Simulation summary

orthorhombic BaSi2 (Pnma) by DFT (r2SCAN) → second-order elastic constant C11 47.7 GPa, second-order elastic constant C12 22.4 GPa, second-order elastic constant C13 23.2 GPa, second-order elastic constant C22 65.5 GPa, second-order elastic constant C23 20.4 GPa, second-order elastic constant C33 62.3 GPa
TlV5Se8 (Cm) by DFT (r2SCAN) → second-order elastic constant C46 11.0 GPa
AgAuSe (P21) by r²SCAN+rVV10 → second-order elastic constant C44 36.3 GPa, second-order elastic constant C55 9.3 GPa, second-order elastic constant C66 9.5 GPa, second-order elastic constant C15 2.4 GPa, second-order elastic constant C25 7.2 GPa, second-order elastic constant C35 -2.4 GPa
Tl2GeSe3 (P-1, no. 2) by r²SCAN+rVV10 → second-order elastic constant C44 12.5 GPa, second-order elastic constant C55 6.9 GPa, second-order elastic constant C66 2.9 GPa, second-order elastic constant C14 -0.9 GPa, second-order elastic constant C15 -1.0 GPa, second-order elastic constant C16 -1.4 GPa
CuPd2Te4 (C2/m) by DFT (r2SCAN) → second-order elastic constant C46 -5.3 GPa
Sc3Te2Se2 (C2/m, no. 12) by r²SCAN+rVV10 → second-order elastic constant C46 -6.9 GPa
AlNiPt2 (I4/mmm, no. 139) by DFT (r2SCAN) → second-order elastic constant C11 316 GPa, second-order elastic constant C12 173 GPa, second-order elastic constant C13 183 GPa, second-order elastic constant C33 280 GPa, second-order elastic constant C44 109 GPa, second-order elastic constant C66 116 GPa
GaAu4Sr2Si3 (P-4m2, no. 115) by DFT (r2SCAN) → second-order elastic constant C11 147 GPa, second-order elastic constant C12 45.6 GPa, second-order elastic constant C13 74.2 GPa, second-order elastic constant C33 142 GPa, second-order elastic constant C44 45.7 GPa, second-order elastic constant C66 28.9 GPa
Ca9Y3Co4O24 (P1) by r²SCAN+U → second-order elastic constant C45 -5.0 GPa, second-order elastic constant C46 -4.5 GPa, second-order elastic constant C56 -3.9 GPa
Al4CuLaGe2 (R-3m, no. 166) by DFT (r2SCAN) → second-order elastic constant C11 171 GPa, second-order elastic constant C12 44.5 GPa, second-order elastic constant C13 44.8 GPa, second-order elastic constant C33 166 GPa, second-order elastic constant C44 56.4 GPa, second-order elastic constant C14 14.2 GPa
Ta2Ge (Pnma, no. 62) by DFT (r2SCAN) → second-order elastic constant C11 358 GPa, second-order elastic constant C12 185 GPa, second-order elastic constant C13 106 GPa, second-order elastic constant C22 287 GPa, second-order elastic constant C23 143 GPa, second-order elastic constant C33 376 GPa
Pd6LaCa5 (Cmmm, no. 65) by DFT (r2SCAN) → second-order elastic constant C11 92.2 GPa, second-order elastic constant C12 48.7 GPa, second-order elastic constant C13 42.6 GPa, second-order elastic constant C22 93.2 GPa, second-order elastic constant C23 42.9 GPa, second-order elastic constant C33 99.2 GPa